HSE gives a (001) slab of RbNb<sub>4</sub>Br<sub>11</sub> (Pmma) (terminated by a half layer of Rb over Br, from the bulk band edges) a surface ionization energy of 4.71 eV.

r²SCAN gives a (100) slab of Nd<sub>2</sub>SnS<sub>4</sub> (I-42d) (remark: 4f levels left out) a surface ionization energy of 4.80 eV.

N12 predicts that a (010) slab of CdSnHg<sub>2</sub>Se<sub>4</sub> (Pmn2<sub>1</sub>) (15.0 Å thick layer) has a surface ionization energy of 4.40 eV.

r²SCAN gives the (102) surface of Ag2InBSe4 (I-4) (ending in Se over Ag2InBSe2, from the bulk band edges) a surface ionization energy of 5.59 eV.